compound	space group	theory	remark	net magnetic moment [μB per atom]
NbV15P64	C2	r²SCAN	the magnetic order is undecided	0.00